r2SCAN with HSE06 band edges predicts that Se vacancy in CaYAuSe3 (P21/m) (site 2e at 0.68 0.25 0.47, in the growth that favours it most) (remark: further charges may be stable) has a defect formation energy E^f for a mid-gap Fermi level of 1.26 eV.